Simulation summary

Within PBEsol, ZrNbW2Ge2 [P4mm] is found to have a cell volume V (Z = 1) of 100.5 Å³.
Cd2ZnS3 [Imm2] was studied in Stillinger-Weber (force field), where its unit cell volume (12 atoms) equals 276.2 Å³.